{"formula": "ordered GeS0.75Te0.25", "sg": "C2/m", "xc": "PET-OMAD-S (machine-learned potential)", "bulk modulus B0 [GPa]": 65}
{"formula": "YGePo", "sg": "P-3m1", "xc": "DFT-r2SCAN", "bulk modulus B0 [GPa]": 26}
{"formula": "Ca2Pd3Bi2", "sg": "C2/m", "xc": "DFT-r2SCAN", "bulk modulus B0 [GPa]": 70}
{"formula": "LaGeSi", "sg": "Imma", "xc": "DFT-r2SCAN", "bulk modulus B0 [GPa]": 75}